With SevenNet-l3i5 (machine-learned potential), we obtain for PtAu2 (space group C2/m) a conventional cell volume of 206.0 Å³ and a number of atoms in the cell of 12.
Calculations on cadmium telluride (space group P42/mnm, #136) with r²SCAN+rVV10 yield a volume of the conventional unit cell (Z = 4) of 291.3 Å³.
With PET-MAD-S 1.6 (machine-learned potential), we obtain for PbGe (space group P-3m1, #164) a unit-cell volume (8 atoms) of 257.6 Å³.
With r²SCAN, we obtain for MoRu7 (space group P-6m2) a cell volume (Z = 1) of 110.1 Å³.
Calculations on MnPdCoPt5 (space group Pmm2, #25) with GGA-PBEsol yield a volume of the unit cell (Z = 1) of 113.4 Å³.
Calculations on InTaO3 (space group R-3, #148) with r²SCAN+U yield a unit-cell volume (hexagonal axes, 30 atoms) of 528.6 Å³ and a volume per atom of 17.62 Å³.
Calculations on YNiSi3 (space group Cmmm, #65) with LAK yield a conventional cell volume of 329.8 Å³, a number of atoms in the cell of 20 and a volume per atom of 16.49 Å³.
With optPBE-vdW, we obtain for AlRh2Si (space group P4/mmm) a cell volume of 54.18 Å³ and a number of atoms in the cell of 4.
With PET-OMat-S (machine-learned potential), we obtain for V5IrSi2 (space group P-4m2) a cell volume (Z = 1) of 104.4 Å³ and a volume per atom of 13.05 Å³.
Calculations on Cs2K2OI2 (space group I4/mmm, #139) with vdW-DF-C09 yield a volume of the unit cell of 516.6 Å³ and a number of formula units Z of 2.
With AM05, we obtain for Zn2Mg2SeTe3 (space group R3m, #160) a unit-cell volume (hexagonal axes, 24 atoms) of 700.5 Å³.
With r²SCAN, we obtain for Y5Co2Sb (space group Fmmm, #69) a volume of the conventional unit cell of 1588 Å³ and a number of formula units Z of 8.
Calculations on ScGeBO5 (space group P63/mmc, #194) with r²SCAN yield a unit-cell volume of 173.9 Å³ and a number of formula units Z of 2.
Calculations on silica (space group Cmce, #64) with GGA-PBEsol yield a cell volume V of 835.5 Å³ and a number of atoms in the cell of 48.
With OFR2, we obtain for Pt5Pd (space group P2/m, #10) a unit-cell volume (Z = 1) of 90.08 Å³.
Calculations on iodine (space group Im-3m, #229) with GGA-PBE yield a unit cell volume of 272.7 Å³ and a number of atoms in the cell of 6.
With PET-MAD-S 1.6 (machine-learned potential), we obtain for orthorhombic barium chloride (space group Pnma, #62) a unit cell volume (Z = 4) of 355.8 Å³ and a volume per atom of 29.65 Å³.
Calculations on BaMnPF (space group P4/nmm, #129) with HISS yield a cell volume (Z = 2) of 174.3 Å³.
Calculations on ZrNi2Al (space group P63/mmc, #194) with MACE-MPA-0 (machine-learned potential) yield a unit cell volume of 117.6 Å³ and a number of atoms in the cell of 8.
With r²SCAN+U, we obtain for Cr3O5 (space group C2/c, #15) a cell volume of 316.2 Å³ and a number of atoms in the cell of 32.
With r²SCAN, we obtain for BaPb4Te2S3 (space group Imm2, #44) a cell volume V of 625.5 Å³ and a number of atoms in the cell of 20.
With GGA-PBEsol, we obtain for KNaCuS2 (space group Cmc21) a unit cell volume (Z = 4) of 430.7 Å³.
Calculations on LaMoN3 (space group P21/m, #11) with PET-OMAD-S (machine-learned potential) yield a unit cell volume (Z = 2) of 168.8 Å³ and a volume per atom of 16.88 Å³.
Calculations on Ta3Ir (space group Pm-3n, #223) with r²SCAN yield a volume of the conventional unit cell of 136.2 Å³, a number of atoms in the cell of 8 and a volume per atom of 17.03 Å³.
With HSE, we obtain for MnCu (space group P4/mmm, #123) a cell volume V of 28.28 Å³ and a number of formula units Z of 1.
With GGA-PBEsol, we obtain for rubidium hydrosulfide (space group R3m, #160) a unit cell volume (hexagonal axes, Z = 3) of 229.5 Å³.
With SOGGA11, we obtain for Ba2SrS3 (space group Immm, #71) a volume of the conventional unit cell of 385.7 Å³, a number of atoms in the cell of 12 and a volume per atom of 32.14 Å³.
With GGA-PBEsol, we obtain for Ti2Au (space group I4/mmm) a conventional cell volume of 99.46 Å³ and a number of atoms in the cell of 6.
Calculations on CaYZn4 (space group Immm, #71) with r²SCAN yield a cell volume V (12 atoms) of 246.6 Å³ and a volume per atom of 20.55 Å³.
With GGA-PBEsol, we obtain for Ti2AgZn (space group I4/mmm, #139) a cell volume V of 124.7 Å³ and a number of atoms in the cell of 8.
Calculations on GaAl3As4 (space group P-3m1, #164) with GFN1-xTB (tight binding) (remark: doubtful: it relaxed to a cell whose proportions differ from the given one's by over 8%) yield a unit-cell volume (8 atoms) of 140.1 Å³.
Calculations on Li2GeSe3 (space group Cc, #9) with PET-MAD-S 1.6 (machine-learned potential) yield a cell volume (24 atoms) of 570.9 Å³ and a volume per atom of 23.79 Å³.